Computed values

Mo (space group P6/mmm, #191) / LDA / cell volume V: 46.24 Å³ / number of atoms in the cell: 3
Ti₃NbP₅ (space group P3m1, #156) / r2SCAN+rVV10 / cell volume V: 1122 Å³ / number of atoms in the cell: 72 / volume per atom: 15.58 Å³